DFT results

MgNiH4 [Cmcm] / DFT (r2SCAN) / magnetic moment per formula unit: 0.00 μB